DFT results

[HSE06+D3] C2H6Mg (P21/c): unit cell volume = 298.9 Å³, number of atoms in the cell = 36